With r2SCAN+U, we obtain for GaMnLa₂O₆ (#12) (remark: the magnetic order is undecided) a maximum local magnetic moment of 3.32 μ_B, a saturation magnetic polarisation Js of 0.39 T and an energy of the lowest non-ferromagnetic order relative to the ferromagnetic state of 0.0 meV per magnetic atom. Calculations on zinc-blende GaAs (F-43m) (at 6 GPa) with PBEsol yield a calculated direct gap Eg,dir of 0.980 eV. When GaAs (sphalerite, F-43m) at ambient pressure is measured, the band gap is 1.43 eV (at Γ).